compound & method & interfacial energy per unit area (γ$_{int}$) [J/m2] \\
\hline
Zr$_{3}$Cu$_{4}$Si$_{2}$/GaN(10$\bar{1}$0) stack & r2SCAN & -0.39 \\